crystal & symmetry & case & method & remark & result \\
\hline
CsKZrS3 & C2/c, no. 15 & F atom occupying a S lattice site, site 4e at 0 0.79 0.25 & r2SCAN+rVV10 with HSE06 band edges & further charges may be stable & emission FWHM at room temperature for hole capture in charge state 0 0.44 eV \\
CaNiSi2 & P63/mmc, no. 194 & - & r2SCAN meta-GGA & - & average interband contribution to Im(ε) in the 800–2500 nm range 9.1 \\
La8PtP3Te4 & R-3m, no. 166 & - & r2SCAN+rVV10 & - & density of states at the Fermi level with spin-orbit coupling 0.45 per eV per atom \\
film of hexagonal ScB2(0001) on cubic CoAl2O4(111) & - & - & r2SCAN+rVV10 with HSE06 band edges & this method failed a lab check: a barrier's change between two metals on one substrate & ΦBn 3.49 eV; ΦBp 1.60 eV \\
Fe4HfSi3 & P4/mmm, no. 123 & -3% biaxial strain in the (001) plane & r2SCAN meta-GGA & - & unit-cell edge length a 3.870 Å; unit cell dimension c 5.866 Å; mass density 9.186 g/cm^3; mean nearest-neighbour distance 2.391 Å; minimum distance from Fe to its nearest neighbors 2.352 Å; maximum first-shell bond length around iron 3.192 Å \\
Fr4ZnAs2 & R-3m & on the lattice of Fr4ZnP2 & HSE06 hybrid DFT & - & calculated Eg 0.85 eV \\
Y3GeS2 & P-3m1, no. 164 & - & DFT-LDA & doubtful: it includes the strain energy of another functional's geometry & formation energy -1.82 eV atom⁻¹ \\
Y6MnS8 & Fm-3m, no. 225 & - & r2SCAN meta-GGA & - & mean atomic volume 22.1 Å3/atom \\